Simulation summary

r2SCAN meta-GGA gives HfRhIrSn in F-43m, #216 a net magnetic moment of 0.00 μB/formula unit.

DFT (PBEsol) gives Y2Mn2AlSb in Amm2, #38 (remark: another spin order may be lower) a net magnetic moment of 5.47 μB/formula unit.

MGGAC gives Co21B6Sn2 in Fm-3m a net magnetic moment of 29.16 μB/formula unit.

DFT (PBE) predicts that Cr4AlB4 in Immm has a net magnetic moment of 0.00 μB/formula unit.